Calculated properties

Hf1 Ni1 P1 Zr1 (P2_1/m, monoclinic) by r²SCAN -> magnitude of the Zr quadrupole coupling constant 13.6 MHz, frequency of the uppermost Zr NQR line 3.89 MHz, V_zz(Ni) -2.42 ×10²¹ V/m², η of the EFG at Ni 0.56, magnitude of the Ni quadrupole coupling constant 9.50 MHz, frequency of the uppermost Ni NQR line 4.99 MHz